RbScPuBr6 [P-31c] | r2SCAN+rVV10 | nearest neighbours (Sc–Br): 2.70 Å | nearest neighbours (Pu–Br): 2.94 Å | nearest neighbours (Rb–Br): 3.35 Å
Nb12SnSb3 [Pmmm] | r2SCAN | nearest neighbours (Nb–Nb): 2.62 Å | nearest neighbours (Nb–Sb): 2.95 Å | nearest neighbours (Nb–Sn): 2.96 Å
C6H6Cl2FeN2S2 [C2/c] | r2SCAN+rVV10 | nearest neighbours (C–H): 1.08 Å | nearest neighbours (C–N): 1.31 Å | nearest neighbours (C–S): 1.70 Å | nearest neighbours (Fe–N): 2.13 Å | nearest neighbours (Fe–Cl): 2.50 Å
Pt8Te [I4/mmm] | r2SCAN | nearest neighbours (Pt–Pt): 2.79 Å | nearest neighbours (Pt–Te): 2.84 Å